{"compound": "Sr-Cu-Al compound SrCu4Al4", "space_group": "I4/m", "method": "r²SCAN", "energy above hull [meV/atom]": 100, "cohesive energy [eV/atom]": 3.77, "states at Fermi level [per eV per atom]": 0.18, "unenhanced Sommerfeld coefficient [mJ/(mol K²)]": 3.78, "density [g/cm³]": 4.69}
{"compound": "calcium lanthanum copper silicide (CaLa2Cu4Si4)", "space_group": "Immm", "method": "r²SCAN", "energy above hull [meV/atom]": 11, "cohesive energy [eV/atom]": 4.60, "states at Fermi level [per eV per atom]": 0.40, "unenhanced Sommerfeld coefficient [mJ/(mol K²)]": 10.3, "density [g/cm³]": 5.43}
{"compound": "Mn-Fe-Co compound MnFeCo2", "space_group": "Imm2", "method": "r²SCAN", "energy above hull [meV/atom]": 77, "cohesive energy [eV/atom]": 4.48, "states at Fermi level [per eV per atom]": 0.39, "unenhanced Sommerfeld coefficient [mJ/(mol K²)]": 3.68, "density [g/cm³]": 8.06}
{"compound": "V-Ni-Pt compound V2Ni8Pt", "space_group": "C2/m", "method": "r²SCAN", "energy above hull [meV/atom]": 43, "cohesive energy [eV/atom]": 4.93, "states at Fermi level [per eV per atom]": 0.95, "unenhanced Sommerfeld coefficient [mJ/(mol K²)]": 24.6, "density [g/cm³]": 10.26, "formation energy with spin-orbit coupling [eV/atom]": -0.177}
{"compound": "palladium copper antimonide (Pd8CuSb2)", "space_group": "Immm", "method": "r²SCAN", "energy above hull [meV/atom]": 15, "cohesive energy [eV/atom]": 4.12, "states at Fermi level [per eV per atom]": 0.31, "unenhanced Sommerfeld coefficient [mJ/(mol K²)]": 8.1, "density [g/cm³]": 10.86, "formation energy with spin-orbit coupling [eV/atom]": -0.319}
{"compound": "RbPdSe", "space_group": "C2/m", "method": "r²SCAN+rVV10", "energy above hull [meV/atom]": 82, "cohesive energy [eV/atom]": 3.45, "states at Fermi level [per eV per atom]": 0.25, "unenhanced Sommerfeld coefficient [mJ/(mol K²)]": 1.80, "density [g/cm³]": 5.26}
{"compound": "vanadium hydride (VH2)", "space_group": "I4/mmm", "observed": "VH2 (Fm-3m): cohesive energy 3.42 eV per atom, density 4.51 g/cm³", "method": "r²SCAN", "energy above hull [meV/atom]": 0.0, "cohesive energy [eV/atom]": 3.40, "states at Fermi level [per eV per atom]": 0.41, "unenhanced Sommerfeld coefficient [mJ/(mol K²)]": 2.91, "density [g/cm³]": 4.44}
{"compound": "Y3Ru8B6", "space_group": "Fmmm", "method": "r²SCAN", "energy above hull [meV/atom]": 11, "cohesive energy [eV/atom]": 6.41, "states at Fermi level [per eV per atom]": 0.63, "unenhanced Sommerfeld coefficient [mJ/(mol K²)]": 25.3, "density [g/cm³]": 8.32}
{"compound": "titanium tin sulfide (TiSnS3)", "space_group": "P21/m", "method": "r²SCAN+rVV10", "energy above hull [meV/atom]": 85, "cohesive energy [eV/atom]": 4.56, "states at Fermi level [per eV per atom]": 0.19, "unenhanced Sommerfeld coefficient [mJ/(mol K²)]": 2.25, "density [g/cm³]": 4.07, "formation energy with spin-orbit coupling [eV/atom]": -1.029}
{"compound": "La-Mg-Sn compound La2MgSn", "space_group": "P4/mmm", "method": "r²SCAN", "energy above hull [meV/atom]": 71, "cohesive energy [eV/atom]": 3.74, "states at Fermi level [per eV per atom]": 0.64, "unenhanced Sommerfeld coefficient [mJ/(mol K²)]": 6.00, "density [g/cm³]": 5.73, "formation energy with spin-orbit coupling [eV/atom]": -0.536}
{"compound": "HfTaCo", "space_group": "Ima2", "method": "r²SCAN", "energy above hull [meV/atom]": 134, "cohesive energy [eV/atom]": 6.49, "states at Fermi level [per eV per atom]": 0.92, "unenhanced Sommerfeld coefficient [mJ/(mol K²)]": 6.48, "density [g/cm³]": 14.18, "formation energy with spin-orbit coupling [eV/atom]": -0.157}
{"compound": "La-Mg-Rh compound LaMg4Rh", "space_group": "Pmma", "method": "r²SCAN", "energy above hull [meV/atom]": 0.0, "cohesive energy [eV/atom]": 3.04, "states at Fermi level [per eV per atom]": 0.54, "unenhanced Sommerfeld coefficient [mJ/(mol K²)]": 7.62, "density [g/cm³]": 4.02}
{"compound": "BiMgTiO5", "space_group": "P21/c", "method": "r²SCAN", "energy above hull [meV/atom]": 129, "cohesive energy [eV/atom]": 5.17, "states at Fermi level [per eV per atom]": 0.17, "unenhanced Sommerfeld coefficient [mJ/(mol K²)]": 3.12, "density [g/cm³]": 5.42, "formation energy with spin-orbit coupling [eV/atom]": -2.249}
{"compound": "Ca-V-Ir compound Ca2VIr3", "space_group": "P63/mmc", "method": "r²SCAN", "energy above hull [meV/atom]": 0.0, "cohesive energy [eV/atom]": 5.57, "states at Fermi level [per eV per atom]": 0.61, "unenhanced Sommerfeld coefficient [mJ/(mol K²)]": 8.64, "density [g/cm³]": 11.19, "formation energy with spin-orbit coupling [eV/atom]": -0.535}
{"compound": "hafnium ruthenium phosphide (Hf3Ru4P4)", "space_group": "Immm", "method": "r²SCAN", "energy above hull [meV/atom]": 66, "cohesive energy [eV/atom]": 6.25, "states at Fermi level [per eV per atom]": 0.41, "unenhanced Sommerfeld coefficient [mJ/(mol K²)]": 10.7, "density [g/cm³]": 10.85, "formation energy with spin-orbit coupling [eV/atom]": -0.996}
{"compound": "NbIrB3", "space_group": "Cmcm", "method": "r²SCAN", "energy above hull [meV/atom]": 47, "cohesive energy [eV/atom]": 6.95, "states at Fermi level [per eV per atom]": 0.25, "unenhanced Sommerfeld coefficient [mJ/(mol K²)]": 2.90, "density [g/cm³]": 11, "formation energy with spin-orbit coupling [eV/atom]": -0.517}